[MS0] Hf2N2Se in P63/mmc, -0.8% biaxial strain in the (0001) plane: hole mass (harmonic mean over directions) = 0.397 m_e, energy relative to the unstrained cell = 2.495 meV/atom, mean in-plane stress, positive in tension = -3.024 GPa
[r²SCAN+rVV10] monoclinic ZrTi2S5Se in Cm, monoclinic (remark: doubtful: the gap is so narrow that the bands may be inverted): hole mass (harmonic mean over directions) = 0.241 m_e
[TASK] triclinic C17H22B10 in P-1, triclinic, external pressure of 1 GPa (remark: doubtful): hole mass (harmonic mean over directions) = 4.613 m_e
[r2SCAN] orthorhombic BaCaPd2O6 in Amm2, orthorhombic (remark: doubtful): hole mass (harmonic mean over directions) = 2.935 m_e
[PBEsol] tetragonal Rb2ZnSnTe4 in I-42m, tetragonal: hole mass (harmonic mean over directions) = 0.651 m_e
[r²SCAN+rVV10] hexagonal FrMnBr3 in P6_3/mmc, hexagonal (remark: not the ground state; doubtful): hole mass (harmonic mean over directions) = 1.156 m_e
[PBEsol] triclinic SrCu2SiS3Se in P1, triclinic: hole mass (harmonic mean over directions) = 1.231 m_e, shear modulus (Hill average) = 22.72 GPa, Young's modulus (Hill average) = 58.21 GPa, Poisson's ratio (Hill average) = 0.281, longitudinal speed of sound in a polycrystal = 4.194 km/s
[PBEsol] orthorhombic Y2ScGaN4 in Fmmm, orthorhombic: hole mass (harmonic mean over directions) = 0.334 m_e, energy relative to the Pmm2 order = 5.692 meV/atom
[r2SCAN] triclinic Sr2Sc2Si2PN5 in P1, triclinic (remark: doubtful): hole mass (harmonic mean over directions) = 1.491 m_e
[PBEsol] monoclinic K4Sn2Ge2As2SbP in Cm, monoclinic, (1,1) superlattice (remark: doubtful: the gap is so narrow that the bands may be inverted): hole mass (harmonic mean over directions) = 0.242 m_e
[MS0] trigonal Cs2KI3 in P-3m1, trigonal: hole mass (harmonic mean over directions) = 1.601 m_e
[TASK] rock-salt aluminum nitride, +1.5% strain along [001], no Poisson relaxation: hole mass (harmonic mean over directions) = 0.615 m_e
[r²SCAN+D3(BJ)-ATM] Cs2Na2MgZnO4 in C2 (remark: doubtful): hole mass (harmonic mean over directions) = 2.126 m_e
[HISS] monoclinic BaSr3Sn2S8 in C2, monoclinic: hole mass (harmonic mean over directions) = 0.745 m_e, energy of mixing from Sr2SnS4 and Ba2SnS4 in the Ama2 structure = 0.034 meV/atom
[rSCAN] scheelite-type potassium pertechnetate, biaxially strained by -0.8% in the (001) plane (remark: doubtful): hole mass (harmonic mean over directions) = 4.635 m_e
[r²SCAN+rVV10] monoclinic tritin tetroxide in P2_1/c, monoclinic, +1.5% strain along [001], no Poisson relaxation: hole mass (harmonic mean over directions) = 2.523 m_e, energy relative to the unstrained cell = 1.304 meV/atom, uniaxial stress, positive in tension = 2.094 GPa
[SCAN+rVV10] rhombohedral H4PbPCl3 in R3, rhombohedral: hole mass (harmonic mean over directions) = 0.300 m_e
[PBEsol] HfTa2WO10 in P4mm (remark: doubtful): hole mass (harmonic mean over directions) = 0.594 m_e
[PBEsol] monoclinic Ca2LaTaO6 in C2/m, monoclinic: hole mass (harmonic mean over directions) = 2.182 m_e, shear modulus (Hill average) = 52.30 GPa, Young's modulus (Hill average) = 139.4 GPa, Poisson's ratio (Hill average) = 0.332, longitudinal speed of sound in a polycrystal = 5.966 km/s
[GAM] AgNCO in P21/m, sheet, 3 layers: hole mass (harmonic mean over directions) = 1.717 m_e
[r2SCAN] tetragonal Cs2HAuBr6 in I4/mmm, tetragonal, at the lattice parameters of Cs2HAuI6 (remark: doubtful): hole mass (harmonic mean over directions) = 2.744 m_e
[r2SCAN] cubic rubidium hexafluorogermanate (remark: doubtful): hole mass (harmonic mean over directions) = 7.116 m_e
[LDA] Ca4Zn3HgAs4 in P1: hole mass (harmonic mean over directions) = 0.620 m_e
[AK13] tetragonal Cd2MgS2Te in I-4m2, tetragonal (remark: doubtful): hole mass (harmonic mean over directions) = 0.770 m_e